DFT results

Ge/In0.4375Al0.5625As0.1875P0.8125 heterojunction on Ge(110) by HSE06 + spin-orbit coupling => ΔEv (Ge relative to In0.4375Al0.5625As0.1875P0.8125) 1.233 eV, calculated bandgap of Ge 0.716 eV, calculated bandgap of In0.4375Al0.5625As0.1875P0.8125 2.050 eV